Calculated properties

Crystal & Symmetry & Functional & Energy offset between the first and second valence bands [eV] \\
\hline
corundum-type Mg$_4$Ta$_2$O$_9$ & - & r2SCAN & 0.00 \\
cesium cyclopentadienide (C$_5$H$_5$Cs) & Pnma, orthorhombic & r2SCAN+rVV10 & 0.00 \\
Ba$_2$MgHfSe$_5$ & Cmc2$_1$, orthorhombic & r2SCAN+rVV10 & 0.03 \\
BaSr$_2$GaO$_4$F & I4/mcm, tetragonal & r2SCAN & 0.00 \\